GdRb3B2O6 (Pnnm, No. 58) was studied in PBE+U, where its cell volume V (Z = 2) equals 396.5 Å³.

KCu4Te5 (Immm) was studied in r²SCAN, where its unit-cell volume (40 atoms) equals 1103 Å³.

AlNiRuMn (F-43m, No. 216) was studied in SCAN+rVV10, where its unit cell volume (Z = 4) equals 199.0 Å³.

Pt3Co (P4/nmm, No. 129) was studied in PET-OMat-S (machine-learned potential), where its cell volume V equals 116.0 Å³ and its number of formula units Z equals 2.

Within r2SCAN+rVV10, HfBaLi2S4 (I-42m, No. 121) is found to have a volume of the unit cell (16 atoms) of 377.9 Å³.

BaB2PbO6 (R-3, No. 148) was studied in vdW-DF2, where its volume of the conventional unit cell (hexagonal axes, 30 atoms) equals 452.0 Å³.

PtNi3ScLa3 (Pmm2, No. 25) was studied in r²SCAN, where its unit cell volume equals 174.3 Å³ and its number of atoms in the cell equals 8.

W4Pt4Ag3Au (I4mm) was studied in EAM (force field), where its unit cell volume equals 392.3 Å³, its number of formula units Z equals 2 and its volume per atom equals 16.34 Å³.

AuFe4Ta (F-43m, No. 216) was studied in PBEsol, where its unit cell volume equals 300.3 Å³ and its number of formula units Z equals 4.

Within r²SCAN, La4Al (I4/m) is found to have a cell volume V (10 atoms) of 317.9 Å³.

NaSbHf2O6 (I-42m, No. 121) was studied in PBEsol, where its conventional cell volume (Z = 2) equals 255.3 Å³.

Al19Co6 (C2/m, No. 12) was studied in r²SCAN, where its unit-cell volume equals 1417 Å³ and its number of atoms in the cell equals 100.

HgPb2SnSeTe3 (Pm, No. 6) was studied in PBEsol, where its unit cell volume equals 247.4 Å³, its number of atoms in the cell equals 8 and its volume per atom equals 30.93 Å³.

Within r2SCAN+rVV10, PbAc2At2 (R-3m, No. 166) is found to have a volume of the unit cell (hexagonal axes, 15 atoms) of 688.2 Å³ and a volume per atom of 45.88 Å³.

Sn2LaPt (Cmcm) was studied in BEEF-vdW, where its unit cell volume (16 atoms) equals 403.1 Å³.

Within PET-OMat-S (machine-learned potential), CuCo7Ta4 (C2/m, No. 12) is found to have a volume of the conventional unit cell (Z = 2) of 306.3 Å³ and a volume per atom of 12.76 Å³.

In3LiRu8Nb4 (Pm-3m, No. 221) was studied in optPBE-vdW, where its unit cell volume equals 254.6 Å³, its number of formula units Z equals 1 and its volume per atom equals 15.91 Å³.

K3CsSeS5 (Cm, No. 8) was studied in PET-OMAD-S+D3(BJ) (machine-learned potential), where its volume of the unit cell equals 520.0 Å³ and its number of formula units Z equals 2.

Al5Hf3 (Pmmm, No. 47) was studied in r²SCAN, where its cell volume V (8 atoms) equals 142.2 Å³.

MnSbO4 (Cmmm, No. 65) was studied in r2SCAN+rVV10, where its volume of the conventional unit cell equals 134.4 Å³, its number of formula units Z equals 2 and its volume per atom equals 11.20 Å³.

VCsP2 (Fd-3m, No. 227) was studied in PET-OMAD-S (machine-learned potential), where its unit cell volume (Z = 8) equals 1025 Å³ and its volume per atom equals 32.04 Å³.

Pb2Sn2As3 (R-3m) was studied in rev-vdW-DF2, where its unit cell volume (hexagonal axes, Z = 3) equals 571.8 Å³.

Within PET-OMat-S (machine-learned potential), PtCoRuSi6 (Imm2, No. 44) (remark: doubtful: it relaxed to a cell whose proportions differ from the given one's by over 8%) is found to have a unit-cell volume (Z = 2) of 261.7 Å³.

Pb4HfMo3O15 (P21) was studied in r2SCAN+U, where its volume of the unit cell equals 696.0 Å³ and its number of formula units Z equals 2.

Within PBEsol, Au2Fr2SeS (Amm2, No. 38) is found to have a unit cell volume of 426.5 Å³ and a number of formula units Z of 2.

AlTbS3 (R3m, No. 160) was studied in r2SCAN+rVV10, where its volume of the conventional unit cell (hexagonal axes, 15 atoms) equals 348.4 Å³ and its volume per atom equals 23.23 Å³.

Within LDA, Si2SnGe (P-4m2) is found to have a unit cell volume of 95.11 Å³, a number of formula units Z of 1 and a volume per atom of 23.78 Å³.

Within PBEsol, OsTa5 (P4/mmm, No. 123) is found to have a volume of the unit cell (6 atoms) of 101.6 Å³.

Cu3As2O8 (P-1, No. 2) was studied in r2SCAN+U, where its volume of the unit cell equals 153.3 Å³, its number of atoms in the cell equals 13 and its volume per atom equals 11.79 Å³.

Within r²SCAN, CuAg5 (Cmmm) is found to have a unit cell volume of 196.3 Å³, a number of formula units Z of 2 and a volume per atom of 16.36 Å³.

VHoO4 (I4_1/amd, No. 141) was studied in rev-vdW-DF2, where its unit cell volume (24 atoms) equals 317.0 Å³.

NiGe4 (R-3m) was studied in r²SCAN, where its conventional cell volume (hexagonal axes, 120 atoms) equals 2252 Å³.